Calculated properties

| Formula | Space group | Functional | Remark | Result |
|---|---|---|---|---|
| Mn2OsC6As6 | P-31m | LDA | another spin order may be lower | net moment per formula unit 10.04 μB |
| Ba3AlSb3 | Cmce | r²SCAN | - | total magnetization 0.00 μB per formula unit |
| In2UN4 | Fd-3m | r²SCAN | - | M_tot per f.u. 0.00 μB |
| CoFe2Ni | P4mm | GGA-PBE | another spin order may be lower | magnetic moment 7.32 μB/formula unit |
| AgScIn2Br6 | Fm-3m | r²SCAN | - | magnetic moment per formula unit 0.00 μB |
| HgZnSe2 | I-42d | r²SCAN | - | magnetic moment 0.00 μB/formula unit |
| TaNiSn | F-43m | r²SCAN | - | total magnetic moment 0.00 μB/formula unit |
| LaNbSn2 | I4/mmm | r²SCAN | - | net moment 0.00 μB/formula unit |
| Lu3Ni25 | P3m1 | r²SCAN | - | magnetic moment 13.23 μB per formula unit |
| Cs2TlBiO3 | P213 | HSE | - | magnetic moment 0.00 μB/formula unit |
| Ti2ZnIn | P4/mmm | GGA-PBEsol | - | net magnetic moment 0.00 μB per formula unit |
| ScMg5Pt6Sn3 | P31m | GGA-PBE | - | total magnetic moment per formula unit 0.00 μB |